Calculated properties

[DFT-PBEsol] BaLa2Se3 (space group #164): resistivity times mean free path, ρλ (in the basal plane) = 21.14 10⁻¹⁶ Ω m², resistivity times mean free path, ρλ (along c) = 39.48 10⁻¹⁶ Ω m², Poisson's ratio (Hill average) = 0.283, longitudinal speed of sound in a polycrystal = 4.130 km/s, transverse speed of sound in a polycrystal = 2.270 km/s, elastic Debye temperature = 244.1 K
[DFT-r2SCAN] Heusler Co2HfSn (space group #225): reflectance (450 nm) = 47 %, reflectance (550 nm) = 51 %, reflectance (633 nm) = 49 %, reflectance (650 nm) = 48 %
[r²SCAN with spin–orbit coupling] Mg3In2S6 (space group #146): valence spin splitting = 0.00 meV, conduction spin splitting = 0.00 meV
[DFT-r2SCAN] Mg3Sn4 (space group R-3m): states at the Fermi level per eV per atom of its element (Sn 5s) = 0.082, states at the Fermi level per eV per atom of its element (Sn 5p) = 0.52
[DFT-r2SCAN] K3Cr(O2)4 (space group I-42m): nearest neighbours (O–O) = 1.43 Å, nearest neighbours (Cr–O) = 1.87 Å, nearest neighbours (K–O) = 2.66 Å
[DFT-r2SCAN] FrY3F10 (space group #225), T/K = 600: cubic forces at classical thermal displacements percent of harmonic = 25, four phonon percent of heat carrying phonons scattering = 12, tunnelling percent of conductivity = 31
[r²SCANh] SrMg15Ta8N24 (space group #1): formation energy = -1.26 eV/atom
[PET-MAD-S 1.6 (machine-learned potential)] MgCd4S5 (space group R3m), -3.6% biaxial strain in the (11-20) plane, other dimensions held: lowest optical phonon at the zone centre (negative if imaginary) = 22.55 cm⁻¹
[DFT-HSE06] Ba2Cu2Cd2S5 (space group #12): electronic permittivity = 5.72, refractive index = 2.39, birefringence = 0.133, reflectance below the gap = 0.168, electronic polarisability = 37.2 Å³ per formula unit
[DFT-r2SCAN] TiTa4B6 (space group #65): shear modulus = 235 GPa, Young's modulus = 556 GPa
[r²SCAN+rVV10] ZrSnTe4 (space group #36): exfoliation energy = 21.3 meV/Å², exfoliation energy without the dispersion term = 5.58 meV/Å²
[DFT-r2SCAN] YMgZn11 (space group C2/m): formation energy = -0.19 eV/atom